{"compound": "MgZnSeS", "space_group": "P1", "method": "PET-MAD-S 1.6 (machine-learned potential)", "V/N [A^3/atom]": 22.3}
{"compound": "Ga6AlP3Bi4", "space_group": "R3m", "method": "PET-OMAD-S (machine-learned potential)", "V/N [A^3/atom]": 26.3}
{"compound": "cubic scandium iridium cobalt silicide ScIrCoSi", "space_group": "F4̄3m", "method": "PBEsol", "V/N [A^3/atom]": 13.5}
{"compound": "orthorhombic ordered Sc₁.₅In₀.₅YN₃", "space_group": "Pmmm", "method": "N12", "V/N [A^3/atom]": 12.4}
{"compound": "Sc3Cu5", "space_group": "P4/mmm", "method": "PBEsol", "V/N [A^3/atom]": 15.1}
{"compound": "tetragonal intermetallic BaMgAl", "space_group": "I4/mmm", "method": "r2SCAN+SOC", "V/N [A^3/atom]": 32.0}
{"compound": "orthorhombic intermetallic Ta₃Mo₅", "space_group": "Imm2", "system": "-1% equibiaxial strain in (100)", "method": "EAM (force field)", "V/N [A^3/atom]": 16.2}
{"compound": "orthorhombic PbYAgS₂Se", "space_group": "Cmcm", "method": "HSE06", "V/N [A^3/atom]": 24.2}